Compound	Space group	Functional	Static index of refraction (electronic only)	ion-clamped dielectric constant	Refractive index n (λ = 589 nm)	Long-wavelength birefringence	Double refraction for 589 nm light	Abbe number
RbPb2PuBr8	P2/m, No. 10	r2SCAN+rVV10 shifted to the HSE06 gap	1.84	3.37	1.87	0.048	0.050	32